Computed values

[r2SCAN+rVV10] CuAlBr₃Cl (P1): mean Bader charge on copper atoms = 0.57 e, mean Bader charge on aluminum atoms = 2.38 e, mean Bader charge on bromine atoms = -0.72 e, mean Bader charge on chlorine atoms = -0.79 e
[r2SCAN meta-GGA] Y₃Au₄Al₄ (Immm): 4d-projected local density of states at the Fermi level per eV per yttrium atom = 0.81, 5d-projected local density of states at the Fermi level per eV per gold atom = 0.095, 3p-projected local density of states at the Fermi level per eV per aluminum atom = 0.42
[r2SCAN meta-GGA] Gd₂Ti₀.₅Ru₁.₅O₇ (Fd3̄m), random alloy: average Ti–O nearest-neighbor distance = 1.97 Å, average Ru–O nearest-neighbor distance = 2.00 Å
[r2SCAN meta-GGA] Ru₃Al₂B₂ (Cmmm): number of 4d electrons per ruthenium atom in filled states = 7.4, occupied Ru 4d band centre relative to EF = -3.38 eV, number of 3p electrons per aluminum atom in filled states = 1.9, occupied Al 3p band centre relative to EF = -4.68 eV, number of 2p electrons per boron atom in filled states = 2.4, occupied B 2p band centre relative to EF = -6.46 eV
[r2SCAN meta-GGA] FeSi2 (Cmce): average Bader volume of Fe = 12.0 Å³, average Bader volume of Si = 12.3 Å³
[r2SCAN meta-GGA] TaV2Ga (P4/mmm): unscreened free-carrier plasma energy ħω_p = 2.59 eV, minimum unscreened plasma energy over polarizations = 2.22 eV, lowest plasmon frequency = 19.44 eV, αs (opaque sample) = 45 %, daylight transmission at 10 nm thickness = 16 %, hyperbolic bandwidth = 0.00 eV
[r2SCAN meta-GGA] ScCo₂ (Fd3̄m): principal EFG component Vzz at the Sc site = 0.00 ×10²¹ V/m², principal EFG component Vzz at the Co site = -4.40 ×10²¹ V/m², EFG asymmetry parameter η at the Co site = 0.00, modulus of the cobalt nuclear quadrupole coupling e²Qq/h = 44.7 MHz, highest NQR transition frequency for Co = 9.58 MHz
[r2SCAN+rVV10 shifted to the HSE06 gap] C₂H₈B₂F₆LiNO (Cmcm): long-wavelength refractive index = 1.41, high-frequency dielectric constant ε∞ = 2.00, refractive index at a wavelength of 589 nm = 1.42, birefringence in the long-wavelength limit = 0.007, birefringence at a wavelength of 589 nm = 0.008, Vd = 110
[r2SCAN+rVV10] CeHIBr (P-3m1): centroid of the occupied I 5p PDOS (E_VBM = 0) = -2.91 eV, number of 4p electrons per bromine atom in filled states = 5.3, centroid of the occupied Br 4p PDOS (E_VBM = 0) = -3.77 eV
[r2SCAN meta-GGA] NaAmW₂O₈ (I4̄): Am local moment = 5.51 μ_B
[r2SCAN+rVV10] Ge–Sb–Te glass (14 at.% Ge, 24 at.% Sb and 62 at.% Te) (remark: a learned potential made the glass; its conductivities tend to be high): Cahill minimum lattice thermal conductivity at 300 K = 0.25 W/mK, κ_min (Cahill-Pohl, high-T limit) = 0.25 W/mK, P-wave velocity VP = 2.29 km/s, S-wave velocity = 1.21 km/s
[r2SCAN meta-GGA] Ba₂CuAlF₉ (P2₁): cell volume per atom = 14.0 A^3/atom
[r2SCAN+rVV10] CsPaOS₂ (P2₁/m): avg. on-site spring constant k of Cs = 34 N/m, avg. on-site spring constant k of Pa = 376 N/m, avg. on-site spring constant k of O = 201 N/m, avg. on-site spring constant k of S = 93 N/m
[r2SCAN meta-GGA] YbNi₃ (R3̄m): mass density = 10.46 g/cm^3, signed distance to the hull of all other phases (positive above) = -7 meV/atom, cohesive energy Ec = 4.27 eV per atom, DOS at EF = 1.64 per eV per atom
[HSE06 + SOC] LiP5 (Pna21): intrinsic S at 900 K = -262 μV/K
[r2SCAN+rVV10] C₁₂H₁₀Cl₃N₂Sb (P1̄), (001) surface plane, top layer Cl, then H₂Cl, from the bulk band edges: surface ionization energy = 6.16 eV
[r2SCAN meta-GGA] Y3Pd20P6 (Fm-3m): superconducting gap Δ = 0.15 meV, superconducting gap spread = 23 %, London penetration length = 85 nm, coherence length ξ = 300 nm, Sommerfeld constant γ including the electron-phonon factor (1 + λ) = 48 mJ/(K² mol of formula units), N(EF) for both spins = 0.46 per eV per atom
[r2SCAN meta-GGA] Cs2LiVO4 (Cmc21), at 300 K: κph ∥ a = 1.4 W/mK, lattice contribution to the b-axis thermal conductivity = 0.69 W/mK, lattice part of the thermal conductivity along c = 0.96 W/mK
[r2SCAN meta-GGA] Ca₂Cu₅Al₁₂ (R3̄m): intensity reflection coefficient at 450 nm = 72 %, intensity reflection coefficient at 550 nm = 73 %, intensity reflection coefficient at 633 nm = 72 %, intensity reflection coefficient at 650 nm = 72 %
[r2SCAN meta-GGA] apatite-type Sr₅V₃O₁₂Br: avg. on-site spring constant k of Sr = 102 N/m, avg. on-site spring constant k of V = 830 N/m, avg. on-site spring constant k of O = 230 N/m, avg. on-site spring constant k of Br = 58 N/m
[r2SCAN meta-GGA] La2Rh3IrSi4 (P-4m2): C_abs/V of a small sphere in water (400–700 nm) = 19 μm²/μm³, C_abs/V of a small sphere in water (700–1350 nm) = 6.6 μm²/μm³
[DFT-LDA] InAlBP₃ (Imm2), (010) surface plane, 9.2 Å thick film (remark: doubtful: it includes the strain energy of another functional's geometry): surface energy per unit area = 0.88 J m-2
[r2SCAN+U] BaCo2(AsO4)2 (R-3): energy above the ground-state hull = 0.0 meV/atom, mass density = 5.19 g/cm^3
[r2SCAN meta-GGA] CaYAg2 (P4/mmm): ε2^inter(0.5 eV) = 57, ε2^inter(0.75 eV) = 21, ε2^inter(1 eV) = 8.5, ε2^inter(1.25 eV) = 7.2, ε2^inter(1.5 eV) = 5.2, ε2^inter(2 eV) = 5.3
[r2SCAN+U] BiCu₂F₆ (P1̄): principal EFG component Vzz at the Bi site = -9.52 ×10²¹ V/m², EFG asymmetry parameter η at the Bi site = 0.77, modulus of the bismuth nuclear quadrupole coupling e²Qq/h = 97.1 MHz, highest NQR transition frequency for Bi = 15.4 MHz
[r2SCAN meta-GGA] MnV₃S₆ (P6₃22): B/G = 1.19, longitudinal elastic wave velocity (vl) = 5.71 km/s, S-wave velocity VS = 3.59 km/s, mean acoustic wave velocity = 3.95 km/s, characteristic Debye temperature Θ = 458 K, minimal lattice thermal conductivity (k_min) = 1.1 W/mK
[r2SCAN meta-GGA] Ag₅Li (Pmmm), using the Ag₅Cu cell parameters (remark: without LO-TO splitting): highest phonon wavenumber at q = 0 (without LO–TO splitting) = 335 cm^-1
[r2SCAN meta-GGA] HfTiSnO₆ (P4₂nm): energy above the ground-state hull = 51 meV/atom, cohesive energy Ec = 6.43 eV per atom, mass density = 6.96 g/cm^3, DFT+SOC formation energy = -2.944 eV per atom
[r2SCAN meta-GGA] CaZnZr2N4 (Cmcm): formation energy from the elements = -1.40 eV per atom
[r2SCAN+rVV10 shifted to the HSE06 gap] Cs₂TlAsBr₆ (Fm3̄m): long-wavelength refractive index = 2.45, high-frequency dielectric constant ε∞ = 6.02, refractive index at a wavelength of 589 nm = 2.90, direct absorption edge (α = 1 μm⁻¹) = 1.31 eV, calculated absorption onset relative to the band gap = 0.03 eV, direct absorption edge (α = 10 μm⁻¹) = 2.15 eV
[r2SCAN+rVV10] AgSbSe (Pmn2₁): D(E) averaged from about 0.2 eV below to about 0.2 eV above EF = 0.333 states/eV per atom
[DFT-LDA] CoZn₂ (P3̄m1): net magnetic moment μ = 0.40 μB per atom